* hexagonal AgBaAs(10-12) surface (space group P6_3/mmc, no. 194): r2SCAN surface energy 0.6 J/m2
* cubic potassium tantalate (110) on an orthorhombic Sr2In2O5(100) substrate: r²SCAN+rVV10 W_sep 1.35 J/m2, smallest cross-interface atomic separation 1.81 Å, interface dipole 0.06 eV
* tetragonal Ti5Te4(110) on a tetragonal tin dioxide (101) substrate: r²SCAN+rVV10 (remark: this method failed a lab check: work of separation) W_sep 1.49 J/m2
* monoclinic AcSO4F (space group C2/m, no. 12): HSE06 calculated energy gap 7.5 eV
* Ti11Sb5 (space group I422): r2SCAN DOS at the Fermi level 0.90 per eV per atom
* hexagonal Zn2Cu3Ni3B (space group P-62m, no. 189): r2SCAN Ni 3d partial density of states at the Fermi level per eV per Ni atom 0.60, Cu 3d partial density of states at the Fermi level per eV per Cu atom 0.096, Zn 3d partial density of states at the Fermi level per eV per Zn atom 0.009, B 2p partial density of states at the Fermi level per eV per B atom 0.25
* Y2Ir2O7 (space group Fd-3m): r2SCAN elastic shear modulus 94 GPa, tensile modulus 247 GPa
* non-crystalline 34.2In2O3–65.8ZnO (mol%): r²SCAN+rVV10 (remark: a learned potential made the glass) cv (harmonic, 100 K) 0.193 J/g·K, cv (harmonic, 150 K) 0.275 J/g·K, cv (harmonic, 200 K) 0.336 J/g·K, cv (harmonic, 250 K) 0.379 J/g·K, cv (harmonic, 300 K) 0.409 J/g·K, cv (harmonic, 400 K) 0.446 J/g·K
* monoclinic Am2RbF8 (space group C2/m, no. 12): r2SCAN size of the spin moment per americium atom with spin-orbit interaction included 4.83 Bohr magnetons
* monoclinic Ga2Ba3Ge4 (space group C2/m, no. 12): r2SCAN mean Bader charge on barium atoms 1.19 e, mean Bader charge on gallium atoms -0.29 e, mean Bader charge on germanium atoms -0.74 e
* hexagonal CaAs2O6 (space group P6_3/mcm, no. 193): r2SCAN mean Ca on-site force constant 117 N/m, mean As on-site force constant 611 N/m, mean O on-site force constant 283 N/m
* monoclinic SnIrSe4 (space group C2/m, no. 12), (100) biaxial strain, ε = +1.6%: r²SCAN+D3(BJ) minimum optical phonon frequency ω_min at the Γ point (imaginary modes negative) 65.78 cm-1
* tetragonal Co8Ru4W2AlNb (space group I4mm, no. 107): PBEsol electronic DOS in a window of about ±0.4 eV centered on the Fermi energy 1.116 states/eV per atom
* cubic Ca3N2 (calcium nitride) (space group Ia-3, no. 206): r²SCAN+rVV10 theoretical density 2.68 g/cm³, energy relative to competing phases -67 meV per atom, energy of cohesion 4.25 eV atom⁻¹ [experiment: density 2.63 g/cm³ (288 to 298 K)]
* tetragonal tristrontium silicate (101) on a rhombohedral cesium oxide (0001) substrate: r²SCAN+rVV10 W_sep 0.697 J/m2, smallest cross-interface atomic separation 2.41 Å, interface dipole 2.76 eV
* monoclinic GaCaF5 (space group C2/c, no. 15): r2SCAN main component Vzz of the EFG tensor at Ca -2.12 ×10²¹ V/m², asymmetry parameter of the electric field gradient at Ca 0.57, modulus of the calcium nuclear quadrupole coupling e²Qq/h 2.09 MHz, highest nuclear quadrupole resonance frequency of calcium 0.433 MHz, main component Vzz of the EFG tensor at Ga 7.04 ×10²¹ V/m², asymmetry parameter of the electric field gradient at Ga 0.87
* tetragonal RuNiSrAs2 (space group I-4m2, no. 119): r2SCAN bandwidth of spin-wave excitations 138 meV
* YCoHfN3 (space group Cm): r2SCAN (remark: the magnetic order is undecided) net spin moment 0.2 Bohr magnetons per atom
* K3NaTe2 (space group P-4m2): r²SCAN+D4 (remark: doubtful: it includes the strain energy of another functional's geometry) formation energy per atom -1.1 eV atom⁻¹
* BaSnVF6 (space group P1): r²SCAN+U mean Bader charge on barium atoms 1.74 e, mean Bader charge on tin atoms 1.60 e, mean Bader charge on vanadium atoms 1.60 e, mean Bader charge on fluorine atoms -0.82 e
* a-Fe78B13Co9: r2SCAN (remark: a learned potential made the glass; some cells are partly ordered) cv (harmonic, 100 K) 0.236 J/g·K, cv (harmonic, 150 K) 0.330 J/g·K, cv (harmonic, 200 K) 0.384 J/g·K, cv (harmonic, 250 K) 0.417 J/g·K, cv (harmonic, 300 K) 0.437 J/g·K, cv (harmonic, 400 K) 0.460 J/g·K
* orthorhombic CaNaAsO4 (space group Pnma, no. 62): r2SCAN high-frequency dielectric constant 2.67, ionic permittivity 3.53, n 1.63, Δn 0.017, reflectance R (hν < Eg) 0.058, electronic polarizability volume 8.48 Å³ per formula unit
* Ca3Ti2O7 (space group I4/mmm): r2SCAN (remark: has imaginary modes) most negative phonon frequency -169 cm-1, upper limit of the phonon spectrum 887 cm-1, highest zone-center longitudinal optical phonon frequency 826 cm-1
* tetragonal Fe4Ta (space group I4/m, no. 87): r2SCAN size of the spin moment per tantalum atom with spin-orbit interaction included 0.59 Bohr magnetons, size of the spin moment per iron atom with spin-orbit interaction included 2.51 Bohr magnetons, total spin moment (SOC included) 8.56 μB per formula unit
* SrZnZr2N4 (space group Cmcm): HSE06 calculated energy gap 1.4 eV
* monoclinic TaAgBr6 (space group C2/m, no. 12): r²SCAN+rVV10 electron effective mass m* 1.20 m_0
* triclinic InSe3 (space group P1, no. 1), phosphorus at the selenium position, 1a (0.98, 0.73, 0.35): DD-RSH-CAM transition level ε(1+/1-) measured from the VBM 0.59 eV, transition level ε(1+/1-) measured down from the CBM 1.00 eV
* tetragonal AlGa4Co(110) surface (space group I4/mcm, no. 140), nonmagnetic calculation: r2SCAN surface energy 1.0 J/m2
* tetragonal Hf3Sr4O10 (space group I4/mmm, no. 139): r2SCAN convex hull distance ΔE_hull 30 meV per atom, energy of cohesion 6.76 eV atom⁻¹, theoretical density 7.05 g/cm³, formation energy with SOC -3.541 eV atom⁻¹
* monoclinic AgIr4La8 (space group C2/m, no. 12), 193Ir Mössbauer spectrum: r2SCAN average isomer shift relative to Ir metal 3.37 mm/s
* rhombohedral NbHf3N3 (space group R3m, no. 160): SevenNet-0 (machine-learned potential) minimum optical phonon frequency ω_min at the Γ point (imaginary modes negative) 51.26 cm-1
* tetragonal SnAgTi2 (space group P4/mmm, no. 123): r2SCAN tin 5p occupation number per atom 3.3, mean energy of the filled tin 5p states measured from the Fermi level -3.41 eV